Ti-Cu-Zn compound TiCu3Zn (No. 63) by r²SCAN -> magnetic moment 0.00 μB per formula unit
KCa2YO4 (potassium calcium yttrium oxide) (No. 65) by r2SCAN+rVV10 -> magnetic moment 0.00 μB per formula unit
InTiIrO5 (indium titanium iridium oxide) (No. 156) by r2SCAN+U (remark: the magnetic order is undecided) -> magnetic moment 0.29 μB per formula unit
Au2MnZrSe4 (Fmm2) by HSE06 -> magnetic moment 0.00 μB per formula unit
H4O2Y3 (No. 139) by PBE -> magnetic moment 0.00 μB per formula unit
TbNiAs (terbium nickel arsenide) (No. 187) by r²SCAN (remark: 4f moments left out) -> magnetic moment 0.00 μB per formula unit
RbCuBr3 (rubidium copper bromide) (No. 60) by PBEsol (remark: not the ground state) -> magnetic moment 0.78 μB per formula unit
Na3GaCr3O8 (R-3m) by r2SCAN+U -> magnetic moment 8.00 μB per formula unit